Simulation summary

Compound, Symmetry, Case, Theory, Remark, Result
Sr2VO4Cl(010), Pbcm, "terminated by Sr over 2 O, from the bulk band edges", r2SCAN, -, surface electron affinity χ 2.20 eV
SnHgSe2, -, "sheet, two layers, parallel, Se over Se", HISS, doubtful, electron affinity χ 4.18 eV
BaGd2PdO5, P4/mbm, "(101) surface, ending in Gd over 2 O, from the bulk band edges", r2SCAN, -, surface electron affinity χ 1.61 eV
C18H12F4MnN2O6(1-10), P-1, "terminated by half a plane of H over H, 2 O (out of CO2), F (out of CF), C (out of CH) and C, from the bulk band edges", r2SCAN+rVV10, -, surface electron affinity χ 3.69 eV
ordered In0.75Ga0.25As(11-20), P3m1, 8.4 Å film, rev-vdW-DF2, -, surface electron affinity χ 4.16 eV
Sr2Cu2ZrSe5(20-1), C2/m, "terminated by half a plane of ZrSe2 over Cu, from the bulk band edges", r2SCAN, -, surface electron affinity χ 5.20 eV
TlCO2H, Pnna, "(001) surface, 8.7 Å film", r2SCAN+SOC, -, surface electron affinity χ 3.26 eV
CuGa2AsTe2(001), I-4m2, "terminated by half a plane of Cu over Te, from the bulk band edges", r2SCAN+rVV10, -, surface electron affinity χ 4.08 eV
ordered Mg0.125Zn0.875O(10-10), P3m1, "terminated by Zn2O2 over Zn2O2 and Zn2O2, from the bulk band edges", r2SCAN, -, surface electron affinity χ 4.78 eV
antimony(III) sulfide (Sb2S3), P-1, "(010) face, terminated by S over S and Sb, from the bulk band edges", r2SCAN+rVV10, -, surface electron affinity χ 4.35 eV
ordered Sb2Se2.625S0.375(001), P-1, "terminated by 4 Se over 4 Sb, from the bulk band edges", HSE06, -, surface electron affinity χ 4.02 eV
SrCoF5(110), C2/c, "terminated by F over F and F, from the bulk band edges", r2SCAN+U, -, surface electron affinity χ 7.72 eV